DFT results

We ran r2SCAN+U on Ba3MgMo2O9 (space group C2) and found that its rms displacement of Mo along the a axis at 298 K is 0.056 Å, its rms displacement of Mo along the b axis at 298 K is 0.055 Å, its √⟨u_c²⟩ of Mo at 298 K is 0.055 Å, its rms displacement of O along the a axis at 298 K is 0.083 Å, its rms displacement of O along the b axis at 298 K is 0.083 Å and its √⟨u_c²⟩ of O at 298 K is 0.082 Å.